Computed values

Formula; Space group; Theory; Result
Hf₂PtNi; Amm2, orthorhombic; SevenNet-0 (machine-learned potential); "volume of the conventional unit cell 141.0 Å³; number of formula units Z 2"
PrMnO4; I41/amd; r2SCAN+U; "volume of the conventional unit cell 349.7 Å³; number of atoms in the cell 24"
CaYPd₄Zn₂; P6̄m2, hexagonal; r2SCAN; volume of the conventional unit cell (8 atoms) 149.8 Å³
Ti₂VS₄; C2/m, monoclinic; r2SCAN+D4; "volume of the conventional unit cell 235.8 Å³; number of atoms in the cell 14; volume per atom 16.84 Å³"
BaGd₂ZnO₅; Pnma, orthorhombic; PBE0; "volume of the conventional unit cell 515.2 Å³; number of atoms in the cell 36; volume per atom 14.31 Å³"
Cs₄Rb₂MgV₂PoO₈; P3̄m1, trigonal; r2SCAN; volume of the conventional unit cell (18 atoms) 482.6 Å³
KNaLiP₇; Pbca, orthorhombic; r2SCAN; volume of the conventional unit cell (80 atoms) 1932 Å³
YCu₂P₂; P4/nmm, tetragonal; PBEsol; "volume of the conventional unit cell 151.9 Å³; number of atoms in the cell 10"